Calculated properties

Calculations on the (10-14) surface plane of rhombohedral MgZrN2 in R-3m with HSE06, as a correction to r2SCAN+rVV10 yield a surface ionisation energy (IE) of the most stable crystal face calculated with HSE06 of 4.70 eV and a surface HSE06 electron affinity of 2.67 eV.